| Formula | Symmetry | Theory | Monolayer E_vac − E_VBM [eV] | χ (monolayer) [eV] | Layer thickness z_max − z_min from atomic coordinates [Å] | Centre-to-centre layer separation in the crystal [Å] | min. interlayer contact length [Å] |
|---|---|---|---|---|---|---|---|
| TaTl2NaS4 | Pmn21 | r2SCAN+rVV10 | 5.41 | 2.50 | 6.40 | 9.31 | 3.35 |
| PaCu2Li2Te4 | C2/m | r2SCAN+rVV10 | 4.00 | 3.51 | 4.16 | 7.26 | 3.46 |